First-principles data

With r2SCAN, we obtain for Sc2Sb in P4/nmm a conventional cell volume (6 atoms) of 139.4 Å³.
With BEEF-vdW, we obtain for Sc4SSeTe4 in Pm a conventional cell volume (10 atoms) of 296.9 Å³ and a volume per atom of 29.69 Å³.